{"formula": "4Hb-TaS2", "sg": "P63/mmc", "case": "(11-20) biaxial strain, ε = -0.75%", "xc": "rVV10", "mean density of states in a window of roughly ±0.4 eV centred on EF [states/eV per atom]": 0.543, "elastic strain energy [meV atom⁻¹]": 0.841, "direction-averaged in-plane stress σip (positive for tension) [GPa]": -0.920}
{"formula": "corundum-type V2O3", "sg": "R-3c", "xc": "r2SCAN", "modulus of rigidity [GPa]": 91, "Young modulus [GPa]": 237, "measured": "shear modulus 81.2 GPa (α-Al2O3 type (trigonal), single crystal, 298 K, Hill average, ultrasonic pulse)"}
{"formula": "Pd7Sb (palladium antimonide)", "sg": "Fm-3m", "xc": "r2SCAN", "E_f [eV atom⁻¹]": -0.2}
{"formula": "SrRhGe3", "sg": "I4mm", "case": "at 10 GPa", "xc": "r2SCAN", "mean density of states in a window of roughly ±0.2 eV centred on EF [states/eV per atom]": 0.309}
{"formula": "C15H18INO", "sg": "P-1", "xc": "r2SCAN+rVV10", "average atomic basin volume of carbon from Bader analysis [Å³]": 9.0, "average atomic basin volume of hydrogen from Bader analysis [Å³]": 6.7, "average atomic basin volume of oxygen from Bader analysis [Å³]": 17.8, "average atomic basin volume of nitrogen from Bader analysis [Å³]": 11.5, "average atomic basin volume of iodine from Bader analysis [Å³]": 44.3}
{"formula": "Ni2B (nickel boride)", "sg": "I4/mcm", "xc": "r2SCAN", "maximum phonon frequency [cm-1]": 568, "average phonon wavenumber [cm-1]": 306, "Debye temperature from the mean lattice vibrational frequency [K]": 587, "widest gap in the phonon density of states [cm-1]": 36, "vibrational energy at 0 K [meV atom⁻¹]": 56.9, "constant-volume specific heat (Cv, 298 K) [J g⁻¹ K⁻¹]": 0.479}
{"formula": "Li5Fe4Co2As6 (lithium iron cobalt arsenide)", "sg": "Pmm2", "xc": "PBEsol+DMFT at 600 K with a fixed double counting", "smaller of the magnetic-ion shares of the valence and conduction band edge states in DMFT, taken as 0 when no gap exists or a wide band sets it [%]": 0.00}
{"formula": "MgNa2SnSe4", "sg": "I-4", "xc": "LDA", "directionally averaged hole effective mass (harmonic mean) [m₀]": 0.505}
{"formula": "CaH4O2Br2", "sg": "C2/m", "xc": "PBEsol", "lowest zone-centre optic mode frequency (negative when imaginary) [cm-1]": 32.08}
{"formula": "Sr2CaRhO6", "sg": "P21/c", "xc": "r2SCAN", "rms displacement of Rh along the a axis at 298 K [Å]": 0.059, "root-mean-square displacement of rhodium atoms along b at 298 K [Å]": 0.060, "rms thermal displacement of Rh atoms parallel to c at 298 K [Å]": 0.060, "rms displacement of O along the a axis at 298 K [Å]": 0.095, "root-mean-square displacement of oxygen atoms along b at 298 K [Å]": 0.096, "rms thermal displacement of O atoms parallel to c at 298 K [Å]": 0.096}
{"formula": "ZnTiV(PO4)3", "sg": "Cc", "xc": "r2SCAN+U", "E_hull [meV atom⁻¹]": 16, "density [g cm⁻³]": 3.43}
{"formula": "Hf2SbAs", "sg": "R3m", "xc": "r2SCAN", "electron occupation of the 5d subshell per hafnium atom": 3.2, "barycentre of the filled part of the Hf 5d band referenced to the Fermi energy [eV]": -3.15, "electron occupation of the 5s subshell per antimony atom": 1.5, "barycentre of the filled part of the Sb 5s band referenced to the Fermi energy [eV]": -10.21, "electron occupation of the 5p subshell per antimony atom": 3.6, "barycentre of the filled part of the Sb 5p band referenced to the Fermi energy [eV]": -3.41}
{"formula": "intermetallic ScAl3", "sg": "P63/mmc", "xc": "r2SCAN", "average atomic basin volume of scandium from Bader analysis [Å³]": 11.6, "average atomic basin volume of aluminum from Bader analysis [Å³]": 18.9}
{"formula": "(NH4)2Cu2P6O18·8H2O", "sg": "P-1", "xc": "r2SCAN+rVV10", "elastic stiffness constant C44 [GPa]": 15.4, "elastic stiffness constant C55 [GPa]": 12.6, "elastic stiffness constant C66 [GPa]": 11.5, "elastic stiffness constant C14 [GPa]": 0.9, "elastic stiffness constant C15 [GPa]": 2.6, "elastic stiffness constant C16 [GPa]": -0.8}
{"formula": "RbTlAgF6 (rubidium thallium silver fluoride)", "sg": "C2", "xc": "r2SCAN shifted to the HSE06 gap", "refractive index extrapolated to infinite wavelength": 1.51, "electronic part of the relative permittivity (εel)": 2.29, "n(589 nm)": 1.54, "Δn(λ → ∞)": 0.115, "589 nm birefringence": 0.134, "Abbe no.": 28}
{"formula": "LiTl2PaTe4 (lithium thallium protactinium telluride)", "sg": "P2/m", "xc": "r2SCAN+rVV10", "m*_DOS (electrons) [m₀]": 7.2, "300 K effective density of conduction-band states NC [per cm³]": 4.8e+20, "energy separation to the next conduction band [eV]": 0.06, "effective mass (holes) [m₀]": 0.74, "hole density-of-states effective mass [m₀]": 0.91, "NV (300 K) [per cm³]": 2.2e+19}
{"formula": "K2PtC2", "sg": "P-3m1", "case": "holes", "xc": "r2SCAN + SOC", "remark": "The undoped crystal's own electrons and holes change the coefficient by 10 μV/K or more up to 10¹⁸ per cm³ at 600 K and up to 10¹⁹ at 900 K, and the second set's often at heavier doping and lower temperature too. Those values hang on the gap, and on giving electrons and holes the same relaxation time. r2SCAN usually makes a gap too narrow. HSE06 gives these bands a gap of 1.32 eV", "S (900 K, doping 1e+18 cm⁻³) [uV/K]": 70, "S (900 K, doping 1e+19 cm⁻³) [uV/K]": 473, "S (900 K, doping 1e+20 cm⁻³) [uV/K]": 347, "S (900 K, doping 1e+21 cm⁻³) [uV/K]": 143}
{"formula": "intermetallic PdIn2", "sg": "I4/mcm", "xc": "r2SCAN", "reflectance dip wavelength [nm]": 530, "reflectance at the dip [%]": 56}
{"formula": "Cd5ZnSe5Te", "sg": "P3", "xc": "r2SCAN", "E_f [eV atom⁻¹]": -0.7}
{"formula": "selenate jarosite RbFe3(SeO4)2(OH)6", "xc": "r2SCAN+U and HSE06", "ε(0)": 8}
{"formula": "Dy3CuSiS7", "sg": "P63", "xc": "r2SCAN", "constant-volume specific heat (Cv, 298 K) [J g⁻¹ K⁻¹]": 0.332}
{"formula": "BaPdTlPb", "sg": "Cmc21", "xc": "r2SCAN", "average atomic basin volume of barium from Bader analysis [Å³]": 28.8, "average atomic basin volume of palladium from Bader analysis [Å³]": 23.6, "average atomic basin volume of thallium from Bader analysis [Å³]": 30.5, "average atomic basin volume of lead from Bader analysis [Å³]": 32.0}
{"formula": "chlorosodalite (Na4Al3Si3O12Cl)", "case": "evaluated at temperature T = 300 K", "xc": "r2SCAN", "cubic-to-harmonic force ratio in percent at classical thermal displacements": 14, "percentage contribution of four-phonon processes to the scattering of heat-carrying phonons": 17, "coherences' conductivity κC as a percentage of total lattice thermal conductivity": 14}
{"formula": "Ho2PoS2", "sg": "Immm", "xc": "HSE06+D3", "remark": "4f moments left out", "net spin moment [μB per atom]": 0.0}
{"formula": "ScAl3C3 (scandium aluminum carbide)", "sg": "P63/mmc", "case": "point defect Co_Sc", "xc": "r2SCAN with HSE06 band edges", "remark": "further charges may be stable", "zero-phonon line energy E_ZPL for capture of an electron by the defect with charge -1 [eV]": 0.41, "relaxation energy for electron capture in charge state -1 [eV]": 0.40, "avg. phonon energy (e⁻ capture at q = -1) [meV]": 61, "classical electron capture barrier for charge state -1 [eV]": 0.00}
{"formula": "intermetallic ZrTiNi2", "sg": "Amm2", "xc": "r2SCAN", "net spin moment [μB per atom]": 0.0}
{"formula": "Gd3BiRh4O14", "sg": "R-3m", "xc": "r2SCAN", "net spin moment [μB per atom]": 1.1}
{"formula": "Cs2RbNpBr6 (cesium rubidium neptunium bromide)", "sg": "P21/c", "xc": "r2SCAN+rVV10", "magnitude of the Np spin magnetic moment with spin-orbit coupling [Bohr magnetons]": 3.63, "net spin moment with SOC [μB per formula unit]": 3.88}
{"formula": "KNa3Zn2Ge2 (potassium sodium zinc germanide)", "sg": "Pm", "xc": "r2SCAN", "average atomic basin volume of potassium from Bader analysis [Å³]": 21.9, "average atomic basin volume of sodium from Bader analysis [Å³]": 11.7, "average atomic basin volume of zinc from Bader analysis [Å³]": 27.0, "average atomic basin volume of germanium from Bader analysis [Å³]": 45.1}
{"formula": "MoNi12Ge3", "sg": "P4/mmm", "xc": "r2SCAN", "Im ε_inter at ħω = 3 eV": 14, "Im ε_inter at ħω = 5 eV": 8.5}
{"formula": "intermetallic RhIn3", "sg": "Pnma", "xc": "r2SCAN", "volume-normalized absorption cross section of a small nanosphere in water (400–700 nm) [μm²/μm³]": 13, "volume-normalized absorption cross section of a small nanosphere in water (700–1350 nm) [μm²/μm³]": 5.3}
{"formula": "PbTaSe2 (lead tantalum selenide)", "sg": "P-6m2", "xc": "r2SCAN", "reflectance dip wavelength [nm]": 530, "reflectance at the dip [%]": 36}